Computed values

crystal, space group, method, result
WZ aluminum arsenide, -, PET-OMAD-S (machine-learned potential), volume of the unit cell 91.57 Å³; number of atoms in the cell 4; volume per atom 22.89 Å³
CsWAsO6, P3, r²SCAN, volume of the unit cell (9 atoms) 150.7 Å³
Al2SbBi, "R-3m, No. 166", HSE06, "volume of the unit cell (hexagonal axes, 12 atoms) 293.4 Å³"
Fe3Ni5Al intermetallic, "Cmmm, No. 65", r²SCAN, volume of the unit cell (36 atoms) 404.3 Å³; volume per atom 11.23 Å³
Pb8S2TeSe5, "I4/mmm, No. 139", MACE-MPA-0 (machine-learned potential), volume of the unit cell 967.6 Å³; number of atoms in the cell 32; volume per atom 30.24 Å³
Mn2RuP2 (manganese ruthenium phosphide), "P-4m2, No. 115", r²SCAN, volume of the unit cell (5 atoms) 66.95 Å³; volume per atom 13.39 Å³
Cs2CeI6 (cesium cerium iodide), "Fm-3m, No. 225", r²SCAN+rVV10, volume of the unit cell (36 atoms) 1650 Å³
Ba2AgO2F, "R-3m, No. 166", LDA+U, "volume of the unit cell (hexagonal axes, 18 atoms) 382.5 Å³"